r²SCAN run on BaAg₂GaGe (P4/nmm, #129) finished: mean Bader charge (Ba) = 1.27 e, mean Bader charge (Ag) = -0.44 e, mean Bader charge (Ga) = 0.01 e, mean Bader charge (Ge) = -0.41 e
r²SCAN run on YCuS₂ (P2₁/c, #14) finished: mean Bader charge (Y) = 2.01 e, mean Bader charge (Cu) = 0.44 e, mean Bader charge (S) = -1.23 e